Computed values

Nd2Pt2O7 (Fd-3m) by r2SCAN meta-GGA → average second-order on-site IFC of Nd atoms 225 N/m, average second-order on-site IFC of Pt atoms 586 N/m, average second-order on-site IFC of O atoms 220 N/m
SrYAgSn (F-43m) by r2SCAN meta-GGA → Sr–Ag nearest-neighbor distance 3.31 Å, Sr–Sn nearest-neighbor distance 3.31 Å, Y–Ag nearest-neighbor distance 3.31 Å
cubic CsGaH₄ (F4̄3m) by r2SCAN meta-GGA → average volume per atom 20.5 Å³ per atom
tetragonal Pd₁₂Au₃Bi (P4/mmm) by r2SCAN meta-GGA → formation energy -0.11 eV per atom
orthorhombic CsCuCdSe₂ (Cmme) by PET-OMat-S (machine-learned potential) → K0 16 GPa
beta-Cu2V2O7 (C2/c) by r2SCAN+U → V quadrupolar coupling magnitude 4.37 MHz, position of the highest-frequency peak in the vanadium NQR spectrum 0.926 MHz
Ca5Ga2As6 (Pbam), interstitial H, in the growth that favours it most by r2SCAN with HSE06 band edges (remark: further charges may be stable) → ΔHf (EF = E_VBM + Eg/2) 1.32 eV
tetragonal WNi₆Rh (I4/mmm) by r2SCAN meta-GGA → average volume per atom 11.6 Å³ per atom
rhombohedral CuCo₂O₄H (R3̄m) by r2SCAN+U → magnetization M 0.00 Bohr magnetons per atom
NaCl (100) on CeO₂ (110), fit 2 by r2SCAN+rVV10 with HSE06 band edges → valence band offset Ev(film) − Ev(substrate) -1.09 eV, conduction band offset Ec(film) − Ec(substrate) 2.12 eV
trigonal Hf₃V₈W (P3m1) by r2SCAN meta-GGA → C11 195 GPa, C12 176 GPa, C13 151 GPa, C33 220 GPa, C44 9.9 GPa, C14 -3.0 GPa
hexagonal Zr₂Se (P6₃/mmc) by DFT-LDA → electronic DOS in a window of about ±0.2 eV centered on the Fermi energy 0.516 states/eV per atom
Ca4Al2Si2O11 (C2) by r2SCAN meta-GGA → static k value 15.6
Mo2Sb2O11 (R-3m) by r2SCAN+rVV10 → effective mass of electrons 1.00 m0
orthorhombic Ni₃O₄ (Cmmm) by r2SCAN+U → formation energy -1.06 eV per atom
monoclinic Rb₂SrPuO₄ (P2/m) by r2SCAN+U → magnetization M 0.00 Bohr magnetons per atom
monoclinic ordered Mg₀.₈Zn₀.₂O (C2/m) by r2SCAN meta-GGA → dν/dP of the highest-wavenumber mode 3.5 cm-1/GPa, mode Grüneisen parameter of the highest-frequency phonon 1.00, lowest Grüneisen parameter among modes from 50 cm-1 upward 0.9, modulus of volume elasticity 171 GPa
monoclinic Sr₂Se₃ (C2/c) by r2SCAN+rVV10 and r2SCAN → electron–LO-phonon coupling constant αe 2.12, binding energy of the electron polaron 46 meV, electron polaron effective mass 0.92 m0, average ħω_LO 20 meV
Ag2AuSbTe4 (P2/m) by HSE06 hybrid DFT → calculated band-gap energy 0.00 eV
monoclinic SrGa₂Al₃ (C2/m) by r2SCAN meta-GGA → K0 59 GPa
tetragonal WOF₄ (I4), substitutional N impurity at the O site (N_O), Δμ at the growth limit of lowest defect ΔHf by r2SCAN+rVV10 with HSE06 band edges (remark: further charges may be stable) → formation energy at the VBM for charge state +3 -3.02 eV, formation energy at the VBM for charge state +2 -1.20 eV, formation energy at the VBM for charge state +1 0.48 eV, formation energy at the VBM for charge state 0 2.42 eV, formation energy at the VBM for charge state -1 6.15 eV
F-43m InAs(110) on P21 Te2O5(001) by r2SCAN+rVV10 with HSE06 band edges → valence band offset Ev(film) − Ev(substrate) 2.59 eV, conduction band offset Ec(film) − Ec(substrate) -0.45 eV
orthorhombic YInHf₂O₇ (Imma) by r2SCAN+rVV10 → average volume per atom 12.7 Å³ per atom
La2RhSn8 (P4/mmm) by r2SCAN meta-GGA → ρ × λ (worst axis) 33.5 ×10⁻¹⁶ Ω m²